HSEsol run on LuAg8Mg16Ga7Te32 [I-42m, tetragonal] finished: magnetic moment = 0.00 μB/formula unit
DFT-r2SCAN run on Na4OBr2 [I4/mmm, tetragonal] finished: magnetic moment = 0.00 μB/formula unit
DFT-HSE06 run on cristobalite-type GeO2 [P4_12_12, tetragonal] finished: magnetic moment = 0.00 μB/formula unit
r2SCAN+rVV10 run on Tl3MoO4(HTeO3)·2H2O [P1] finished: magnetic moment = 0.00 μB/formula unit
r2SCAN+rVV10 run on PbBr2 [P-3m1, trigonal] finished: magnetic moment = 0.00 μB/formula unit
DFT-HSE06 run on Cs2RbYF6 [Fm-3m, cubic] finished: magnetic moment = 0.00 μB/formula unit
r2SCAN+D4 run on BiSbSeS2 [P3m1, trigonal] finished: magnetic moment = 0.00 μB/formula unit
DFT-r2SCAN run on Mn4Zn5Ga [P4/m] finished: magnetic moment = 0.00 μB/formula unit
r2SCAN+rVV10 run on MnTi2S2Se2 [C2/m, monoclinic] finished: magnetic moment = 3.29 μB/formula unit
r2SCAN+rVV10 run on Rb4HCl2 [R-3m, rhombohedral] finished: magnetic moment = 0.00 μB/formula unit
DFT-r2SCAN run on SrLaCuAlO5 [Pbcm] finished: magnetic moment = 0.00 μB/formula unit
r2SCAN+rVV10 run on Gd2PBr2 [P-3m1, trigonal] finished: magnetic moment = 0.00 μB/formula unit